formula & symmetry & system & functional & theoretical band-gap energy [eV] & observed \\
\hline
Ca3AsN & Pm-3m & - & HSE06 & 1.5 & - \\
lithium diarsenate & P-1 & - & r2SCAN & 4.6 & - \\
YbHgSn & P63mc & - & HSEsol & 0.0 & - \\
RbMnPuCl6 & P-31c & - & HSE06 & 3.6 & - \\
RbEuZnSe3 & Cmcm & - & r2SCAN+rVV10 & 0.0 & - \\
ordered Cd0.25Zn0.75Se0.5Te0.5 & Pm & - & BEEF-vdW & 0.5 & - \\
beta-hexaboron monoxide & - & - & HSE06 & 2.8 & - \\
La14Co3Au6 & P3m1 & - & r2SCAN & 0.0 & - \\
CBr3F3Ge & C2/m & at 4 GPa & r2SCAN+rVV10 & 3.6 & - \\
barium hydride nitride & R-3m & - & HSE06 & 2.0 & - \\
wurtzite cadmium(II) selenide & - & on the r2SCAN+rVV10 structure & HSE06 & 1.6 & band gap 1.73 eV (bulk) \\
Ni2PdPtGe2 & P4mm & - & HSE06 & 0.0 & - \\
MgCd2Se3 & Cmc2_1 & - & HSE06 & 2.3 & - \\
RbCuMnS2 & I-4m2 & - & HSE06 & 3.0 & - \\
Hf3Pt2NiAl3 & P-62m & +1.6% uniaxial strain along [0001] & PBEsol & 0.0 & - \\
Rb2KNaH4 & Cmcm & - & HSE06 & 3.8 & - \\